Calculated properties

Within LAK, orthorhombic Ga<sub>2</sub>Al<sub>3</sub>As<sub>4</sub>Sb in Imm2, orthorhombic is found to have a volume of the conventional unit cell of 500.2 Å³ and a number of formula units Z of 2.

Within DFT-r2SCAN, åkermanite (Ca<sub>2</sub>MgSi<sub>2</sub>O<sub>7</sub>) is found to have a volume of the conventional unit cell (Z = 2) of 304.8 Å³ and a volume per atom of 12.70 Å³.

Within r²SCAN+rVV10, Hf2In3CCl2 in P-3m1 is found to have a volume of the conventional unit cell (Z = 2) of 344.3 Å³ and a volume per atom of 21.52 Å³.

rock-salt CsH was studied in DFT (LDA), where its volume of the conventional unit cell (8 atoms) equals 226.4 Å³.

Within DFT (LDA), Mg2YSbO6 in R3 is found to have a volume of the conventional unit cell (hexagonal axes) of 340.7 Å³ and a number of formula units Z of 3.

monoclinic HfO<sub>2</sub> in P2<sub>1</sub>/c, monoclinic was studied in DFT-HSE06, where its volume of the conventional unit cell equals 138.7 Å³, its number of atoms in the cell equals 12 and its volume per atom equals 11.56 Å³.

Within DFT-r2SCAN, LaZn4In in Cmmm is found to have a volume of the conventional unit cell of 233.0 Å³ and a number of atoms in the cell of 12.

Within PET-OMat-S (machine-learned potential), DyRh2PtB in P4/mmm is found to have a volume of the conventional unit cell of 75.64 Å³ and a number of formula units Z of 1.

monoclinic PtAuInBi in P2<sub>1</sub>/m, monoclinic was studied in DFT-r2SCAN, where its volume of the conventional unit cell equals 182.0 Å³, its number of formula units Z equals 2 and its volume per atom equals 22.75 Å³.

Within PET-MAD-S 1.6 (machine-learned potential), rhombohedral AgInSSe in R3m, rhombohedral is found to have a volume of the conventional unit cell (hexagonal axes, Z = 3) of 254.2 Å³ and a volume per atom of 21.18 Å³.

rhombohedral AlPtS<sub>2</sub> in R-3m, rhombohedral was studied in PET-OMAD-S (machine-learned potential), where its volume of the conventional unit cell (hexagonal axes) equals 210.3 Å³ and its number of atoms in the cell equals 12.

Within DFT-r2SCAN, orthorhombic La<sub>2</sub>Ni<sub>2</sub>Sn in Immm, orthorhombic is found to have a volume of the conventional unit cell (10 atoms) of 222.6 Å³ and a volume per atom of 22.26 Å³.

Within PET-OMAD-S (machine-learned potential), monoclinic Ge<sub>9</sub>Sn<sub>2</sub>Si in Cm, monoclinic is found to have a volume of the conventional unit cell of 583.6 Å³ and a number of formula units Z of 2.

Within DFT-PBE, TaNbP2 in P-6 is found to have a volume of the conventional unit cell of 218.4 Å³ and a number of formula units Z of 3.

tetragonal Ba<sub>2</sub>SbBr in P4/mmm, tetragonal was studied in AM05, where its volume of the conventional unit cell equals 162.5 Å³ and its number of formula units Z equals 1.

Within DFT (LDA), tetragonal KLiO in P4/nmm, tetragonal is found to have a volume of the conventional unit cell of 72.64 Å³, a number of formula units Z of 2 and a volume per atom of 12.11 Å³.